Calculated properties

With r²SCAN, we obtain for IrMo₂O₆ (iridium molybdenum oxide) in P4₂/mnm a net moment per formula unit of 1.00 μB.
With r²SCAN, we obtain for the Nb-Hg compound NbHg in P4/nmm a net moment per formula unit of 0.00 μB.
With r²SCAN+rVV10, we obtain for Al4Sb2Te2Se in Cm a net moment per formula unit of 0.00 μB.
Calculations on K₃Fe₂O₃(PO₄) in Cm with GGA-PBE yield a net moment per formula unit of 0.00 μB.